[r2SCAN] Ag3S2Br2 (C2/m): Fermi-level DOS projected onto Ag 4d orbitals (per eV per Ag atom) = 0.19, Fermi-level DOS projected onto S 3p orbitals (per eV per S atom) = 0.52, Fermi-level DOS projected onto Br 4p orbitals (per eV per Br atom) = 0.21
[r2SCAN] IrTcZr2 (Fm-3m, #225): Fermi-level DOS projected onto Zr 4d orbitals (per eV per Zr atom) = 0.20, Fermi-level DOS projected onto Tc 4d orbitals (per eV per Tc atom) = 0.21, Fermi-level DOS projected onto Ir 5d orbitals (per eV per Ir atom) = 0.12
[r2SCAN] Co4GaV3 (P4/mmm, #123): Fermi-level DOS projected onto V 3d orbitals (per eV per V atom) = 0.83, Fermi-level DOS projected onto Co 3d orbitals (per eV per Co atom) = 0.19, Fermi-level DOS projected onto Ga 4s orbitals (per eV per Ga atom) = 0.006, Fermi-level DOS projected onto Ga 4p orbitals (per eV per Ga atom) = 0.14
[r2SCAN] AlCa (I4/mmm, #139): Fermi-level DOS projected onto Ca 3d orbitals (per eV per Ca atom) = 0.39, Fermi-level DOS projected onto Al 3p orbitals (per eV per Al atom) = 0.57